Computed values

Q: What does r2SCAN give for cubic GaPu3?
A: The states at the Fermi level is 0.62 per eV per atom.

Q: What does r2SCAN give for Pt5Pd2Fe5 (C2/m)?
A: The net moment is 1.5 μB per atom.